Task: estimate the r2SCAN meta-GGA result for Al2C3Cr2 (No. 12).
Answer: unit cell volume 145.5 Å³ and number of formula units Z 2

Q: What does PET-OMat-S (machine-learned potential) give for CsYHf2O6 (P4/mmm)?
A: The unit cell volume is 141.2 Å³ and the number of formula units Z is 1.

Q: What does r2SCAN meta-GGA give for ordered CoAlSi0.5Ge0.5 (No. 74)?
A: The unit cell volume (24 atoms) is 327.4 Å³ and the volume per atom is 13.64 Å³.

Q: What does DFT (PBEsol) give for Ba4Ta2O9 (P-3m1)?
A: The unit cell volume is 248.4 Å³ and the number of atoms in the cell is 15.

Q: What does optB88-vdW give for zinc monoxide (ZnO) (No. 87)?
A: The unit cell volume (Z = 8) is 231.5 Å³.

Q: What does DFT (PBEsol) give for AlAs2Ga5Sb4 (No. 156)?
A: The unit cell volume is 320.4 Å³, the number of formula units Z is 1 and the volume per atom is 26.70 Å³.

Task: estimate the r2SCAN+rVV10 result for Cu2ZnSiTe2S2 (C2).
Answer: unit cell volume 348.3 Å³ and number of atoms in the cell 16

Task: estimate the DFT (PBEsol) result for AgCuSn (No. 129).
Answer: unit cell volume (6 atoms) 114.6 Å³

Task: estimate the DFT (PBEsol) result for neodymium metaborate (NdB3O6) (No. 15).
Answer: unit cell volume 399.8 Å³ and number of atoms in the cell 40

Q: What does r2SCAN+rVV10 give for CaHgTe2 (No. 113)?
A: The unit cell volume (8 atoms) is 249.6 Å³.

Q: What does DFT (PBEsol) give for RuW3 (No. 223)?
A: The unit cell volume (Z = 2) is 122.3 Å³.

Q: What does r2SCAN meta-GGA give for PtS4Sn (No. 74)?
A: The unit cell volume is 533.7 Å³, the number of atoms in the cell is 24 and the volume per atom is 22.24 Å³.